r2SCAN+rVV10 gives Ra4SbBr4 [C2/m, no. 12] a resistivity–mean free path product along the worst axis of 186 ×10⁻¹⁶ Ω m².

r²SCAN gives NbV2Au2 [I4/mmm, no. 139] a resistivity–mean free path product along the worst axis of 25.3 ×10⁻¹⁶ Ω m².

r²SCAN gives Ba2Zn3Ga5 [Ibam, no. 72] a resistivity–mean free path product along the worst axis of 22.7 ×10⁻¹⁶ Ω m².

r2SCAN+rVV10 predicts that AgSn2GeAs4 [I-42m, no. 121] has a resistivity–mean free path product along the worst axis of 36.9 ×10⁻¹⁶ Ω m².

r²SCAN gives Sc5CoRu4 [P4/mmm, no. 123] a resistivity–mean free path product along the worst axis of 16.9 ×10⁻¹⁶ Ω m² and a transport spin polarization of 4 %.

r²SCAN predicts that ZrPdGa2 [P4/mmm, no. 123] has a resistivity–mean free path product along the worst axis of 12.2 ×10⁻¹⁶ Ω m².

r²SCAN predicts that Yb2OS2 [P2_1/c, no. 14] has a resistivity–mean free path product along the worst axis of 370 ×10⁻¹⁶ Ω m² and a transport spin polarization of -76 %.

r2SCAN+rVV10 predicts that Y2InSe [Cmcm] has a resistivity–mean free path product along the worst axis of 34.9 ×10⁻¹⁶ Ω m².

r²SCAN gives Sc4BiAs2 [Cmcm, no. 63] a resistivity–mean free path product along the worst axis of 85.3 ×10⁻¹⁶ Ω m².

r2SCAN+rVV10 gives PdI2Br [Pmmn] a resistivity–mean free path product along the worst axis of 68.6 ×10⁻¹⁶ Ω m².

r²SCAN predicts that Ti4Mn2In5 [P2/m, no. 10] has a resistivity–mean free path product along the worst axis of 113 ×10⁻¹⁶ Ω m².

r²SCAN gives ZrPdPt4 [Cmcm] a resistivity–mean free path product along the worst axis of 17.2 ×10⁻¹⁶ Ω m².

r2SCAN+U gives PbFe(BO3)2 [R-3, no. 148] a resistivity–mean free path product along the worst axis of 561 ×10⁻¹⁶ Ω m² and a transport spin polarization of 14 %.

r²SCAN gives Ti2AgZn [P4/mmm] a resistivity–mean free path product along the worst axis of 20.4 ×10⁻¹⁶ Ω m².

r²SCAN gives Pd2Bi2Te [Cmc2_1, no. 36] a resistivity–mean free path product along the worst axis of 43.7 ×10⁻¹⁶ Ω m².

r²SCAN predicts that Mn2FeRh [I-4m2, no. 119] has a resistivity–mean free path product along the worst axis of 19.5 ×10⁻¹⁶ Ω m² and a transport spin polarization of 38 %.

r²SCAN gives Y5Rh2Bi [I4/mcm, no. 140] a resistivity–mean free path product along the worst axis of 28.3 ×10⁻¹⁶ Ω m² and a transport spin polarization of -15 %.

r²SCAN predicts that Y6CSe3S2 [C2/m, no. 12] has a resistivity–mean free path product along the worst axis of 30.8 ×10⁻¹⁶ Ω m².

r²SCAN predicts that Mg2Ag6Zn [P4_2/mnm, no. 136] has a resistivity–mean free path product along the worst axis of 15.6 ×10⁻¹⁶ Ω m².

r²SCAN predicts that MgTi2 [Cmcm, no. 63] has a resistivity–mean free path product along the worst axis of 81.3 ×10⁻¹⁶ Ω m².

r²SCAN predicts that La5MgCo2 [Immm, no. 71] has a resistivity–mean free path product along the worst axis of 23.4 ×10⁻¹⁶ Ω m².

r²SCAN gives Y4Rh9Ga5 [R-3m, no. 166] a resistivity–mean free path product along the worst axis of 32.2 ×10⁻¹⁶ Ω m².

r²SCAN predicts that Ca3Pt3Al [Cmcm, no. 63] has a resistivity–mean free path product along the worst axis of 35.7 ×10⁻¹⁶ Ω m².

r2SCAN+rVV10 gives Ba3Au8Bi3 [C2/m] a resistivity–mean free path product along the worst axis of 48.6 ×10⁻¹⁶ Ω m².

r²SCAN gives Pr3Sn5 [Cmcm, no. 63] a resistivity–mean free path product along the worst axis of 31.1 ×10⁻¹⁶ Ω m².

r2SCAN+rVV10 predicts that CaCoP [P4/nmm, no. 129] has a resistivity–mean free path product along the worst axis of 36.5 ×10⁻¹⁶ Ω m² and a transport spin polarization of 22 %.

r²SCAN gives Pd2AuO4 [I4_1/a, no. 88] a resistivity–mean free path product along the worst axis of 901 ×10⁻¹⁶ Ω m².

r²SCAN gives Y2NiRuAl [Imm2, no. 44] a resistivity–mean free path product along the worst axis of 31.3 ×10⁻¹⁶ Ω m².

r²SCAN predicts that SrAu4ZnIn [I-4m2, no. 119] has a resistivity–mean free path product along the worst axis of 16.0 ×10⁻¹⁶ Ω m².

r²SCAN gives Ni2Zn [C2/m, no. 12] a resistivity–mean free path product along the worst axis of 12.2 ×10⁻¹⁶ Ω m² and a transport spin polarization of 58 %.

r²SCAN predicts that BaCaAu4In2 [R-3m, no. 166] has a resistivity–mean free path product along the worst axis of 34.6 ×10⁻¹⁶ Ω m².

r²SCAN predicts that Rh4Pb5 [Fmmm] has a resistivity–mean free path product along the worst axis of 35.2 ×10⁻¹⁶ Ω m².